Computed values

* Zr5Sb3 (space group P6_3/mcm): r²SCAN net magnetic moment μ 0.17 Bohr magnetons per atom
* Sr2YTaO6 (space group Fm-3m): r²SCAN dNN(Ta–O) 1.98 Å, dNN(Y–O) 2.20 Å, dNN(Sr–O) 2.95 Å
* TaIr (space group Pmma), Mn substituting for Ir (site 1 of 2), 1 in 12: LDA (remark: doubtful: it includes the strain energy of another functional's geometry) substitutional energy 1.69 eV
* BiScS3 (space group P2_1/m), Sm replacing Bi, under the most favorable growth conditions for the defect: r2SCAN+rVV10 with HSE06 band edges defect formation energy of the +3 charge state for EF at the valence band edge 0.80 eV, defect formation energy of the +2 charge state for EF at the valence band edge 0.58 eV, defect formation energy of the 0 charge state for EF at the valence band edge 0.31 eV
* Fe7Ti5O18 (space group P1): r2SCAN+U density-of-states mass of conduction electrons 13 m_0, electron effective density of states (Nc) at 300 K 1.2e+21 per cm³, separation between the lowest conduction band and the next one of the same spin 0.03 eV, opposite-spin CB edge relative to the overall CB minimum 0.54 eV, hole effective mass mh* 13 m_0, DOS effective mass m*_DOS (holes) 5.8 m_0
* 3R-NbSe2 (space group R3m): LAK electronic DOS in a window of about ±0.2 eV centered on the Fermi energy 0.902 states/eV per atom, mean Fermi velocity ⟨vF⟩ 2.337 10⁵ m/s
* NpIn3 (space group Pm-3m): r²SCAN lowest-energy plasmon 12.40 eV, −Re(ε)/Im(ε) at a wavelength of 633 nm 0.42, total solar absorptance of an opaque surface 34 %, visible light transmittance of a 10 nm film 19 %, average imaginary part of the interband relative permittivity (800–2500 nm) 43
* amorphous Si0.7Er0.3O1.85 on GaN: r2SCAN with hybrid band edges (remark: a learned potential made the glass; this method failed a lab check: barrier for electrons; 4f levels left out) electron barrier from the semiconductor into the insulator 3.38 eV
* Cr2CoAl3 (space group P4/mmm): LDA (remark: not the ground state) electronic DOS in a window of about ±0.2 eV centered on the Fermi energy 0.616 states/eV per atom, DOS spin polarization near EF -18.46 %, highest spin moment of any atom 2.400 Bohr magnetons
* CaZn2Ti2O7 (space group Imm2): r²SCAN Ca-site Vzz 1.41 ×10²¹ V/m², ηQ(Ca) 0.85, magnitude of CQ(Ca) 1.39 MHz, highest Ca NQR frequency 0.276 MHz, Zn-site Vzz -4.66 ×10²¹ V/m², ηQ(Zn) 0.96
* I-42d CuInTe2(001) on C2/m Al2O3(100): r2SCAN+rVV10 ideal work of separation (W_sep) 0.16 J/m^2, smallest cross-interface atomic separation 3.22 Å, dipole potential step across the interface 0.01 eV
* C12H9FN2O (space group Cc): r2SCAN+rVV10 effective mass of electrons 13.00 m_0
* TmNi4Cd (space group F-43m): r²SCAN E_f -0.35 eV atom⁻¹
* rhombohedral BaBiO3: r2SCAN + spin-orbit coupling (remark: The undoped crystal's own electrons and holes change the coefficient by 10 μV/K or more up to 10¹⁸ per cm³ at 300 K, up to 10²⁰ at 600 K and up to 10²⁰ at 900 K, and the second set's often at heavier doping and lower temperature too. Those values, of which some even have their sign reversed, hang on the gap, and on giving electrons and holes the same relaxation time. r2SCAN usually makes a gap too narrow. HSE06 gives these bands a gap of 0.67 eV) undoped Seebeck coefficient α at 300 K (scattering rate ∝ DOS) -489 μV K⁻¹, undoped Seebeck coefficient α at 600 K (scattering rate ∝ DOS) -258 μV K⁻¹, undoped Seebeck coefficient α at 900 K (scattering rate ∝ DOS) -181 μV K⁻¹
* YInSe2 (space group R-3m): r2SCAN+rVV10 E_f -1.50 eV atom⁻¹
* HgZnSe2 (space group Pna2_1): GGA-PBEsol max. Γ phonon freq. (computed cell) 216.3 1/cm
* Ba7Al4Ge9 (space group Fmm2), Cd substituting for Al (4-fold site), 1 in 8: GGA-PBEsol electronic DOS in a window of about ±0.4 eV centered on the Fermi energy 0.355 states/eV per atom
* CaFeRhC2 (space group I-4m2): r²SCAN R at λ = 450 nm 39 %, R at λ = 550 nm 43 %, R at λ = 633 nm 43 %, R at λ = 650 nm 43 %
* SeI2Br6 (space group C2/c): r2SCAN+rVV10 mean atoms-in-molecules (AIM) basin volume for Se 21.4 Å3, mean atoms-in-molecules (AIM) basin volume for I 39.1 Å3, mean atoms-in-molecules (AIM) basin volume for Br 36.0 Å3
* RhAuCuZn (space group Pmmm): GGA-PBEsol (remark: without LO-TO splitting) maximum zone-center phonon frequency (no LO-TO splitting) 227 1/cm
* Ba2PdPt4Sb3 (space group P-4m2): r²SCAN interband part of Im ε(ω) at a photon energy of 0.5 eV 40, interband part of Im ε(ω) at a photon energy of 0.75 eV 23, interband part of Im ε(ω) at a photon energy of 1 eV 16, interband part of Im ε(ω) at a photon energy of 1.25 eV 15, interband part of Im ε(ω) at a photon energy of 1.5 eV 17, interband part of Im ε(ω) at a photon energy of 2 eV 13
* Ti3Nb2In (space group P4/mmm): r²SCAN mean atoms-in-molecules (AIM) charge on Ti 0.80 e, mean atoms-in-molecules (AIM) charge on Nb -0.73 e, mean atoms-in-molecules (AIM) charge on In -0.94 e
* Cu3PSe2S2 (space group Pmn2_1), Pd replacing Cu: the study of a defect (r2SCAN, against HSE06's band edges) formation energy of the defect with the Fermi level at mid-gap, under growth conditions that favour it 1.24 eV, mid-gap defect formation energy minimised over sites and allowed chemical potentials 1.24 eV
* Mo2C (space group Pbcn), dilute B solute on C's site: r²SCAN (remark: with a chemical potential of -0.4 eV for the replaced atom) enthalpy of dissolution of the solute from its elemental form -0.53 eV
* Au0.238Pt0.762Al2 (space group Fm-3m), random substitutional alloy: r²SCAN mixing energy -4.6 meV per atom, interaction parameter Ω -0.077 eV per shared site, calculated density 7.94 g/cc, volume in excess of the Vegard's law prediction 0.1 %
* Bi5CuS8 (space group C2): HSE06 + spin-orbit coupling undoped σ/τ along the least conducting axis at 300 K 0.00096 ×10¹⁸ per Ω m s, undoped σ/τ along the least conducting axis at 600 K 0.045 ×10¹⁸ per Ω m s, undoped σ/τ along the least conducting axis at 900 K 0.17 ×10¹⁸ per Ω m s
* NiCu (space group Pm-3m): LDA net magnetic moment μ 0.05 Bohr magnetons per atom
* PdPtCu6 (space group P4/mmm): r²SCAN (remark: metallic, and in good metals electrons carry most of the heat) electronic thermal conductivity LσT at 300 K (Wiedemann–Franz) 220 W/mK, ratio of bulk to shear moduli (K/G) 3.12, speed of longitudinal sound waves 4.74 km/s, transverse elastic wave velocity vt 2.25 km/s, mean sound velocity vm 2.53 km/s, Debye temperature (ΘD) 325 K, minimum lattice thermal conductivity 0.96 W/mK
* SrPb2Se3 (space group Immm): r2SCAN+rVV10 energy above the convex hull 10 meV per atom, atomization energy per atom 3.94 eV atom⁻¹, calculated density 6.93 g/cc, formation energy with SOC -1.160 eV atom⁻¹
* Sc6CoRu (space group I4/mmm): r²SCAN interband part of Im ε(ω) at a photon energy of 0.5 eV 47, interband part of Im ε(ω) at a photon energy of 0.75 eV 32, interband part of Im ε(ω) at a photon energy of 1 eV 30, interband part of Im ε(ω) at a photon energy of 1.25 eV 22, interband part of Im ε(ω) at a photon energy of 1.5 eV 16, interband part of Im ε(ω) at a photon energy of 2 eV 16
* Th2FeB10 (space group Pbam), (100) slab, terminated by a half layer of B over B and Fe: r²SCAN work function Φ 4.76 eV
* CsSmZnTe3 (space group Cmcm): r2SCAN+rVV10 Cs-projected mean phonon frequency 54 1/cm, Sm-projected mean phonon frequency 96 1/cm, Zn-projected mean phonon frequency 123 1/cm, Te-projected mean phonon frequency 98 1/cm